Simulation summary

r2SCAN+rVV10 run on NaPbSbTe3 (space group Cc) finished: magnetization M = 0.00 μB/atom
r2SCAN run on ThW2O8 (space group P-3m1) finished: magnetization M = 0.00 μB/atom
r2SCAN+rVV10 run on PbAl2S4 (space group I4) finished: magnetization M = 0.00 μB/atom
r2SCAN run on TaCuGeSi (space group P4/nmm) finished: magnetization M = 0.00 μB/atom
PBEsol run on RbSmTe2 (space group R-3m) (remark: 4f moments left out) finished: magnetization M = 0.00 μB/atom
r2SCAN+rVV10 run on BaSb2Se4 (space group P21/c) finished: magnetization M = 0.00 μB/atom
rev-vdW-DF2 run on NaDyS2 (space group R-3m) (remark: 4f moments left out) finished: magnetization M = 0.00 μB/atom
r2SCAN+rVV10 run on Cs4PtAu3 (space group P-3m1) finished: magnetization M = 0.00 μB/atom
PBE run on AuAsO4 (space group C2/c) finished: magnetization M = 0.00 μB/atom
r2SCAN run on Na3VO4 (space group R3c) finished: magnetization M = 0.00 μB/atom
r2SCAN+U run on RbCoO2 (space group P21) finished: magnetization M = 0.00 μB/atom
HSE06 run on Li2ZnB2O5 (space group Pna21) finished: magnetization M = 0.00 μB/atom